Simulation summary

Compound; Functional; Remark; Electronic dielectric constant; Static dielectric constant
Ge0.5Ta0.5O2.25 glass; r2SCAN+rVV10; a learned potential made the glass; 3.53; 12.0